First-principles data

CsGdZnSe3 (Cmcm), neutral Zn vacancy, Zn-rich regime | r2SCAN+rVV10 | formation energy E_f: 3.2 eV
AlVO4 (C2/m), Si on Al's site | r2SCAN with HSE06 band edges (remark: further charges may be stable) | no-phonon line energy for hole trapping by the defect in charge state 0: 3.01 eV | E_rel (h⁺ capture at q = 0): 0.73 eV | average phonon energy for hole capture in charge state 0: 92 meV | lower limit of the Huang-Rhys parameter for hole capture at q = 0: 7.9 | classical barrier ΔE_b for non-radiative hole capture in the 0 charge state: 1.80 eV | PL band maximum ħω_max for radiative capture of a VBM hole in charge state 0: 2.29 eV